Formula; Symmetry; System; Theory; Result
Cu₂GaBS₄; Pna2₁; temperature: 300; r²SCAN; "highest principal lattice thermal conductivity (LTC) at room temperature from an r2SCAN phonon BTE calculation 7.71 W/(m·K); isotopically pure average lattice thermal conductivity at room temperature (r2SCAN, BTE) 6.80 W/(m·K); four-phonon contribution to the total scattering rate of heat-carrying phonons at room temperature (BTE, r2SCAN) 8.9 %; thermal-conductivity-weighted median phonon mean free path at room temperature from r2SCAN BTE calculations 125.1 nm; lattice thermal conductivity κ_a at room temperature from r2SCAN BTE calculations 5.97 W/(m·K); κ_L along b at room temperature (r2SCAN, phonon BTE) 6.54 W/(m·K)"
Cd₄ZnTe₅; R3m; -; r²SCAN; highest principal lattice thermal conductivity (LTC) at room temperature from an r2SCAN phonon BTE calculation 4.01 W/(m·K)
Ga₄GeSb₂Te; I-42m; -; r²SCAN; highest principal lattice thermal conductivity (LTC) at room temperature from an r2SCAN phonon BTE calculation 13.37 W/(m·K)
NaInS2; R-3m; -; r²SCAN; highest principal lattice thermal conductivity (LTC) at room temperature from an r2SCAN phonon BTE calculation 3.37 W/(m·K)
AgGaSi₂As₄; I-4; temperature: 300, grain: 50; r²SCAN; "highest principal lattice thermal conductivity (LTC) at room temperature from an r2SCAN phonon BTE calculation 11.15 W/(m·K); isotopically pure average lattice thermal conductivity at room temperature (r2SCAN, BTE) 10.43 W/(m·K); four-phonon contribution to the total scattering rate of heat-carrying phonons at room temperature (BTE, r2SCAN) 13.1 %; thermal-conductivity-weighted median phonon mean free path at room temperature from r2SCAN BTE calculations 212.0 nm; lattice thermal conductivity κ_a at room temperature from r2SCAN BTE calculations 11.15 W/(m·K); κ_L along b at room temperature (r2SCAN, phonon BTE) 11.15 W/(m·K)"
Ra3GaN3; Pnma; temperature: 300; r²SCAN; "highest principal lattice thermal conductivity (LTC) at room temperature from an r2SCAN phonon BTE calculation 1.16 W/(m·K); isotopically pure average lattice thermal conductivity at room temperature (r2SCAN, BTE) 0.86 W/(m·K); four-phonon contribution to the total scattering rate of heat-carrying phonons at room temperature (BTE, r2SCAN) 11.2 %; thermal-conductivity-weighted median phonon mean free path at room temperature from r2SCAN BTE calculations 8.1 nm; lattice thermal conductivity κ_a at room temperature from r2SCAN BTE calculations 0.82 W/(m·K); κ_L along b at room temperature (r2SCAN, phonon BTE) 1.16 W/(m·K)"
CuAlGeTe₄; I-4; -; r²SCAN; highest principal lattice thermal conductivity (LTC) at room temperature from an r2SCAN phonon BTE calculation 5.31 W/(m·K)
Hg₃BeTe₄; I-42m; temperature: 300; r²SCAN+rVV10; "highest principal lattice thermal conductivity (LTC) at room temperature from an r2SCAN phonon BTE calculation 0.74 W/(m·K); isotopically pure average lattice thermal conductivity at room temperature (r2SCAN, BTE) 0.70 W/(m·K); four-phonon contribution to the total scattering rate of heat-carrying phonons at room temperature (BTE, r2SCAN) 34.8 %; thermal-conductivity-weighted median phonon mean free path at room temperature from r2SCAN BTE calculations 52.5 nm; lattice thermal conductivity κ_a at room temperature from r2SCAN BTE calculations 0.74 W/(m·K); κ_L along b at room temperature (r2SCAN, phonon BTE) 0.74 W/(m·K)"